DFT results

At the HSE06 + spin-orbit coupling level, the AlP/InxAl1−xAs (x = 0.1875) interface, coherently strained to (110)-oriented GaAs shows a conduction band discontinuity ΔEc (positive if higher in the second layer) of 0.298 eV, a valence band discontinuity ΔEv (positive if higher in the first layer) of -0.568 eV, a calculated bandgap of the first layer of 2.049 eV and a calculated bandgap of the second layer of 1.779 eV.
At the a dielectric-dependent hybrid + spin-orbit coupling level, the β-(AlxGa1−x)2O3 (x = 0.75)/β-AlInxGa1−xO3 (x = 0.25) interface, coherently strained to (010)-oriented β-AlGaO3 shows a conduction band discontinuity ΔEc (positive if higher in the second layer) of -0.948 eV, a calculated bandgap of the first layer of 6.927 eV and a calculated bandgap of the second layer of 5.922 eV.
At the HSE06 + spin-orbit coupling level, the ZnS1−xSex (x = 0.875)/ZnxCd1−xSe (x = 0.8125) interface, coherently strained to (001)-oriented GaAs shows a conduction band discontinuity ΔEc (positive if higher in the second layer) of -0.208 eV, a valence band discontinuity ΔEv (positive if higher in the first layer) of -0.086 eV, a calculated bandgap of the first layer of 2.362 eV and a calculated bandgap of the second layer of 2.067 eV.
According to HSE06 + spin-orbit coupling, In0.1875Al0.75Ga0.0625N/Al0.5625Ga0.4375N on GaN(10−10) has a conduction band discontinuity ΔEc (positive if higher in the second layer) of 0.302 eV, a calculated bandgap of the first layer of 3.878 eV and a calculated bandgap of the second layer of 4.117 eV.
According to HSE06 + spin-orbit coupling, In0.6875Ga0.3125As/In0.8125Al0.1875As0.1875P0.8125 on InP(001) has a conduction band discontinuity ΔEc (positive if higher in the second layer) of 0.575 eV, a valence band discontinuity ΔEv (positive if higher in the first layer) of 0.467 eV, a calculated bandgap of the first layer of 0.477 eV and a calculated bandgap of the second layer of 1.52 eV.
According to a dielectric-dependent hybrid + spin-orbit coupling, the β-(InxGa1−x)2O3 (x = 0.125)/β-(AlxGa1−x)2O3 (x = 0.125) interface, coherently strained to (−201)-oriented β-Ga2O3 has a conduction band discontinuity ΔEc (positive if higher in the second layer) of 0.208 eV, a calculated bandgap of the first layer of 4.871 eV and a calculated bandgap of the second layer of 5.247 eV.
At the HSE06 + spin-orbit coupling level, the ZnxCd1−xS (x = 0.625)/Zn0.875Mg0.125S0.5Se0.5 interface, coherently strained to (001)-oriented Zn0.625Cd0.375S shows a conduction band discontinuity ΔEc (positive if higher in the second layer) of 0.416 eV, a valence band discontinuity ΔEv (positive if higher in the first layer) of -0.322 eV, a calculated bandgap of the first layer of 2.737 eV and a calculated bandgap of the second layer of 2.831 eV.
According to HSE06 + spin-orbit coupling, InAs0.3125P0.6875/In0.875Ga0.125P on InP(001) has a conduction band discontinuity ΔEc (positive if higher in the second layer) of 0.160 eV, a valence band discontinuity ΔEv (positive if higher in the first layer) of 0.165 eV, a calculated bandgap of the first layer of 1.020 eV and a calculated bandgap of the second layer of 1.345 eV.